First-principles data

Mo0.25W0.75Se2 on MoSSe / r2SCAN+rVV10 with HSE06 band edges / electron barrier from the lower sheet into the upper 0.0574 eV
monolayer PtSeS stacked on monolayer WSeTe / r2SCAN+rVV10 with HSE06 band edges (remark: unreliable, as it has next to no gap) / electron barrier from the lower sheet into the upper -1.22 eV